DFT results

formula; symmetry; functional; result
Bi16NiPtTi14O56; C2; DFT (r2SCAN); "unit cell volume 2274 Å³; number of formula units Z 2; volume per atom 12.92 Å³"
YOBr (yttrium oxybromide); P4/nmm; rev-vdW-DF2; "unit cell volume (Z = 2) 123.0 Å³; volume per atom 20.50 Å³"
Na-Pt compound Na2Pt; P6/mmm; DFT (r2SCAN); unit cell volume (3 atoms) 55.71 Å³
AlTaO4 (aluminum tantalate); C2/m; CHGNet 0.3.0 (machine-learned potential); unit cell volume (24 atoms) 290.8 Å³
RbBa3O2; Cmcm; DFT (r2SCAN); "unit cell volume 1288 Å³; number of formula units Z 4"
Zr-Al compound Zr2Al; I4/mcm; DFT (r2SCAN); unit cell volume (Z = 4) 252.3 Å³
Sr-Ti-Sn compound SrTiSn3; P63/mmc; DFT (PBEsol); unit cell volume (10 atoms) 256.5 Å³
copper titanium telluride (CuTi2Te4); C2/m; DFT (PBEsol); "unit cell volume 318.5 Å³; number of atoms in the cell 14"
Ti-Ir-Zn compound TiIr2Zn; Fm-3m; DFT (r2SCAN); unit cell volume (Z = 4) 224.8 Å³
Na2Ba2FeTi3Si4O18; P1; r²SCAN+U; "unit cell volume 380.7 Å³; number of atoms in the cell 30"
magnesium zinc molybdenum phosphide (MgZnMo2P4); P-3m1; DFT (r2SCAN); "unit cell volume 127.3 Å³; number of formula units Z 1; volume per atom 15.91 Å³"
Sn6C5Ge; P31m; DFT-LDA; "unit cell volume 210.4 Å³; number of atoms in the cell 12; volume per atom 17.54 Å³"